Calculated properties

Compound	Space group	Case	Functional	Remark	Result
orthorhombic BaEr₂Te₄	Pnma, #62	-	r²SCAN+rVV10	4f levels left out	pressure coefficient of the band gap dE_g/dP -72.6 meV/GPa; computed band-gap deformation potential dE_g/d ln V 3.33 eV; computed direct band gap deformation potential ∂Eg,dir/∂ln V 3.33 eV; modulus of hydrostatic compression 45.8 GPa
hexagonal La₃Pd₂In₃	P6̄2m, #189	-	r²SCAN	-	CIELAB lightness L* 77; CIELAB a* -2; CIELAB yellow-blue coordinate b* 8; CIE 1976 a,b chroma 8
orthorhombic Ti₅Pt₆Al	Cmmm, #65	-	r²SCAN	-	DOS(EF) (with SOC) 0.57 per eV per atom; binding energy per atom relative to free atoms (SOC included) 5.79 eV/atom
monoclinic Sr₂CoO₃Cl	P2₁/m, #11	-	r²SCAN+U	-	energy above hull (E_hull) 7 meV per atom; ρ 4.80 g/cm³
monoclinic Sc₂SnO₅	C2/m, #12	no spin	r²SCAN	-	average volume per atom 12.1 Å^3/atom
monoclinic La₅Ir₂O₁₂	C2/m, #12	neutral oxygen vacancy defect (Vac_O), O-rich	r²SCAN	-	defect formation energy 3.12 eV
hexagonal Nb₂Ni₃Ge	P6₃/mmc, #194	-	r²SCAN	-	bulk modulus B0 214 GPa
A15 Mo₃Ge	Pm3̄n, #223	-	r²SCAN	-	shear elastic modulus 127 GPa; Young's modulus 327 GPa
EuRhSi3	I4mm	-	r²SCAN	-	E_form -0.74 eV/atom
rhombohedral CuGeAsTe	R3m, #160	-	GGA-PBEsol	-	average volume per atom 24.2 Å^3/atom
full-Heusler YPd₂Pb	-	-	r²SCAN	-	E_form -0.74 eV/atom
CuGa5Te8	C2	-	r²SCAN+rVV10 and r²SCAN	-	αh 0.293; Eb (hole polaron) 6.5 meV; effective longitudinal optical phonon frequency 22 meV
Li2HgCl3I	P1	-	r²SCAN	-	static εr 7.1
triclinic C₁₃H₁₄BrNO₃S	P1̄, #2	-	r²SCAN+rVV10 shifted to the HSE06 gap	-	n(589 nm, E nearly ⊥ ac) 1.63; index of refraction at 17° to the a-axis for a wavelength of 589 nm 1.82; n (λ = 589 nm, E at 9° to c) 1.94
tetragonal La₂MgNi₄Ga₃	P4̄m2, #115	-	r²SCAN	-	main component Vzz of the EFG tensor at La -4.38 ×10²¹ V/m²; EFG asymmetry parameter η at the La site 0.48; magnitude of CQ(La) 21.8 MHz; highest pure quadrupole resonance frequency of lanthanum 4.56 MHz; main component Vzz of the EFG tensor at Mg 0.38 ×10²¹ V/m²; EFG asymmetry parameter η at the Mg site 0.00
tetragonal Ga₄GeBi₂Te	I4̄2m, #121	-	r²SCAN+rVV10	without scattering by electrons; metallic, and in good metals electrons carry most of the heat; the lattice part leaves out scattering by electrons, so may be too high	aa component of the lattice thermal conductivity tensor at 300 K (BTE with r2SCAN force constants) 8.20 W m-1 K-1; b-axis κl at T = 300 K obtained by solving the BTE with the r²SCAN functional 8.20 W m-1 K-1; c-axis κ_lat at 300 K from first-principles Boltzmann transport (r²SCAN) 6.93 W m-1 K-1; isotopically pure average lattice thermal conductivity at 300 K (r2SCAN, BTE) 7.84 W m-1 K-1; maximum directional lattice thermal conductivity at 300 K from the Boltzmann transport equation with r2SCAN 8.20 W m-1 K-1
Sc8GeSe4S3	R-3m	-	r²SCAN	-	D(EF) 0.45 per eV per atom
BiGaCrO6	P42nm	-	r²SCAN	-	highest phonon frequency ω_max 738 cm^-1; phonon band centre 368 cm^-1; Debye temperature θD from the average phonon frequency 705 K; maximum phonon gap 12 cm^-1; ZPVE 68.4 meV per atom; gravimetric heat capacity at constant volume (298 K) 0.398 kJ/(kg K)
tetragonal PaRu₂Au	P4/mmm, #123	-	r²SCAN	-	D(EF) 0.73 per eV per atom
tetragonal AgCa₂GaTe₄	I4̄2m, #121	-	r²SCAN	-	average volume per atom 37.4 Å^3/atom
trigonal Ba₃SrTa₂O₉	P3̄m1, #164	-	r²SCAN	-	electron DOS mass mde 2.0 m0; electron effective density of states (Nc) at 300 K 7.2e+19 cm^-3; splitting between the lowest and second-lowest conduction bands 0.02 eV; hole mass 2.9 m0; density of states effective mass of holes 8.8 m0; effective density of states for holes at T = 300 K 6.5e+20 cm^-3
trigonal In₂WO₆	P3̄1m, #162	-	HSE	-	computed band gap 4.05 eV
trigonal SrHgCdF₆	P3̄1c, #163	-	r²SCAN	-	energy above hull (E_hull) 80 meV per atom; cohesive energy per atom 3.66 eV/atom; ρ 5.58 g/cm³; ΔEf with SOC -2.695 eV/atom
Cu2ZnPbSe4	I-42m	-	vdW-DF3-opt1	-	D(E) averaged from about 0.2 eV below to about 0.2 eV above EF 0.314 states/eV per atom
triclinic Li₂SrZrCl₈	P1̄, #2	-	r²SCAN+rVV10	-	main component Vzz of the EFG tensor at Li 0.091 ×10²¹ V/m²; EFG asymmetry parameter η at the Li site 0.35; magnitude of CQ(Li) 0.088 MHz; highest pure quadrupole resonance frequency of lithium 0.045 MHz; main component Vzz of the EFG tensor at Sr 6.44 ×10²¹ V/m²; EFG asymmetry parameter η at the Sr site 0.86
cubic Pu₂C₃	I4̄3d, #220	(100) surface plane, top layer 4 C, then Pu₂C	r²SCAN	-	work function Φ 3.48 eV
PdPt2Ge4	C2/m	-	r²SCAN	-	ε2^inter(3 eV) 14; ε2^inter(5 eV) 10
rhombohedral ordered Mg₀.₅Zn₀.₅Se₀.₅S₀.₅	R3m, #160	chromium-on-magnesium substitution (Cr_Mg)	r²SCAN with HSE06 band edges	-	charge-state transition level (0/+1) referenced to the VBM 0.91 eV; charge-state transition level (0/+1) under the CBM 2.11 eV; charge-state transition level (-1/0) referenced to the VBM 2.33 eV; charge-state transition level (-1/0) under the CBM 0.70 eV
MoNi3	Pm-3m	-	GGA-PBEsol	-	D(E) averaged from about 0.4 eV below to about 0.4 eV above EF 1.416 states/eV per atom; spin polarization near the Fermi level 24.73 %; Hill shear modulus 83.35 GPa; VRH-averaged elastic modulus E 224.7 GPa; single-crystal elastic constant C11 322.4 GPa; single-crystal elastic constant C12 208.1 GPa
TaVSi2As2	P4mm	-	HSE	-	D(E) averaged from about 0.2 eV below to about 0.2 eV above EF 0.182 states/eV per atom
CaPt5Si12	C2/m	-	r²SCAN	-	E_form -0.48 eV/atom
orthorhombic Pd₃AgHg₂	Cmmm, #65	-	r²SCAN	-	Pd-4d N(EF) per eV per Pd atom 0.15; Ag-4d N(EF) per eV per Ag atom 0.044; Hg-5d N(EF) per eV per Hg atom 0.017